Simulation summary

Pt$_{6}$CoHf [P4/mmm] by r2SCAN meta-GGA -> DOS at E$_{F}$ with SOC 0.74 per eV per atom, E$_{coh}$ (SOC) 5.80 eV/atom
In$_{3}$PtSr$_{3}$Ge$_{2}$ [P-62m] by r2SCAN meta-GGA -> DOS at E$_{F}$ with SOC 0.35 per eV per atom
Sn$_{4}$Cu [I4/mmm] by r2SCAN meta-GGA -> DOS at E$_{F}$ with SOC 0.48 per eV per atom
ZnPt$_{2}$Ti$_{2}$ [P4/mbm] by r2SCAN meta-GGA -> DOS at E$_{F}$ with SOC 0.39 per eV per atom, E$_{coh}$ (SOC) 4.99 eV/atom
Sn$_{2}$CuRhLa [P4/nmm] by r2SCAN meta-GGA -> DOS at E$_{F}$ with SOC 0.49 per eV per atom
Sn$_{3}$Pt$_{5}$Ba [Cmcm] by r2SCAN meta-GGA -> DOS at E$_{F}$ with SOC 0.40 per eV per atom
Au$_{5}$Sb [P4/mmm] by r2SCAN meta-GGA -> DOS at E$_{F}$ with SOC 0.26 per eV per atom
In$_{2}$Au$_{4}$Ge [P-1] by r2SCAN meta-GGA -> DOS at E$_{F}$ with SOC 0.34 per eV per atom
Rh$_{2}$HfSi$_{2}$ [I4/mmm] by r2SCAN meta-GGA -> DOS at E$_{F}$ with SOC 0.33 per eV per atom, E$_{coh}$ (SOC) 6.13 eV/atom
NpCuAg$_{2}$O$_{6}$ [C2/m] by r2SCAN+U -> DOS at E$_{F}$ with SOC 0.30 per eV per atom
V5W4Mn [P4/mmm] by r2SCAN meta-GGA -> DOS at E$_{F}$ with SOC 0.65 per eV per atom, E$_{coh}$ (SOC) 5.76 eV/atom
SnCuTe$_{2}$ [P2/m] by r2SCAN+rVV10 -> DOS at E$_{F}$ with SOC 0.27 per eV per atom